Simulation summary

GaSc3N4 [C2/m] by HSE06 -> theoretical density 4.985 g/cc, average nearest-neighbour interatomic distance 2.189 Å, cell length a 10.33 Å, lattice parameter b 3.129 Å, lattice parameter c 5.442 Å, conventional unit-cell parameter β 99.20 deg
Tm2GeTe4 [P2/c] by r2SCAN+rVV10 -> heat of formation -1.16 eV per atom
InGa2AlP4 [Pmm2] by HSE06 -> theoretical lowest direct bandgap 2.272 eV
MgZn4O5 [Immm], Al substitutional on Zn (Al_Zn) (site 1 of 2), 1 in every 20 substituted by SevenNet-0 (machine-learned potential) -> substitution energy E_sub -2.56 eV
Ca6CBi2 [P-3m1] by Boltzmann equation in r2SCAN (remark: without scattering by electrons) -> max/min LTC anisotropy at 300 K (DFT-r2SCAN + BTE) 1.85, lattice thermal conductivity along the least conductive direction at 300 K (BTE, r2SCAN) 1.31 W/m-K, Tr(κ_L)/3 at 300 K from DFT (r2SCAN) and the Boltzmann transport equation 1.68 W/m-K
Ga2AlP3 [Cm], (010)-plane biaxial strain: +2%, cell clamped out of plane by PBEsol -> hole conductivity effective mass (directional harmonic mean) 0.281 m_e, strain-induced change in total energy 9.802 meV per atom, average in-plane stress (tensile positive) 3.867 GPa
V2RhPt9 [P4/mmm] by r2SCAN -> DOS at E_F with SOC 1.10 per eV per atom, SOC-corrected cohesive energy 5.42 eV per atom
LaEr3S6 [P21/m] by r2SCAN -> electron Fröhlich coupling constant 1.57, E_b (electron polaron) 60 meV, polaron-renormalized electron effective mass 0.95 m_e, Frohlich coupling strength for holes 1.58, polaron binding energy E_p (holes) 60 meV, hole polaron effective mass 0.89 m_e
SrLa5Sn3 [P63/mcm] by r2SCAN -> net μ_spin (SOC) 3.61 μB per formula unit
BaSn [Cmcm], electron carriers by HSE06+SOC -> maximum PF/τ at 300 K 1.2 ×10¹⁰ W/(m K² s), maximum PF/τ at 600 K 7.7 ×10¹⁰ W/(m K² s), maximum PF/τ at 900 K 15 ×10¹⁰ W/(m K² s)
BiMnF5 [C2/c] by r2SCAN+U (remark: elastically unstable) -> theoretical density 6.49 g/cc
AgCuSn2 [P4/mmm] by PET-MAD-S 1.6 (machine-learned potential) (remark: without LO-TO splitting) -> highest Γ-point phonon frequency 118 cm-1
P-3m1 La2O3(01-11) on R-3m NaErS2(10-11), fit 3 by r2SCAN+rVV10 -> interfacial work of separation 1.34 J/m^2, shortest distance across the interface 2.25 Å, interface dipole -1.51 eV
LaGaSe2 [Cm] by r2SCAN+rVV10 -> C11 99.3 GPa, C12 41.7 GPa, C13 37.5 GPa, C22 97.7 GPa, C23 37.2 GPa, C33 137 GPa
FeCo3 [I4/mmm] by r2SCAN -> optical reflectivity R at 450 nm 56 %, optical reflectivity R at 550 nm 64 %, optical reflectivity R at 633 nm 63 %, optical reflectivity R at 650 nm 63 %
SrMo3O6(PO4)2 [P21/m], 600 K by r2SCAN+U -> cubic anharmonic force as a percentage of the harmonic force at classical thermal displacements 20
SrNi2Ge2 [I4/mmm] by r2SCAN -> theoretical density 6.52 g/cc, formation energy with respect to competing phases -16 meV per atom, atomisation energy per atom 4.29 eV per atom, Fermi-level density of states 0.59 per eV per atom
Fe2ZrF8 [C2/m] by r2SCAN+U -> ΔE_hull 70 meV per atom, theoretical density 4.01 g/cc
HfCoNiGa [Imm2] by PBEsol -> density of electronic states g(E) within roughly 0.4 eV on either side of the Fermi level 0.797 states/eV per atom
NbMn2 [P63/mmc], (0001) surface, top layer half a plane of Mn, then Nb by r2SCAN -> local moment on the manganese atoms nearest the surface 4.06 Bohr magnetons
Na3FeRh2O6 [C2/m] by r2SCAN+U -> heat of formation -1.55 eV per atom
Zn4SSeTe2 [Cm], -3% axial strain in the [010] direction by HSE06 -> theoretical E_gap 1.18 eV
CuInZrTe3 [Cmcm] by r2SCAN+rVV10 -> Cu 3d PDOS per atom integrated over occupied states 9.8, centre of gravity of the occupied Cu 3d states with respect to the Fermi energy -3.03 eV, In 5s PDOS per atom integrated over occupied states 1.8, centre of gravity of the occupied In 5s states with respect to the Fermi energy -4.01 eV, In 5p PDOS per atom integrated over occupied states 1.2, Zr 4d PDOS per atom integrated over occupied states 2.9
Ir3Mg [Cmmm] by HSE06 -> lowest zone-center optical phonon frequency (negative if imaginary) 48.14 cm-1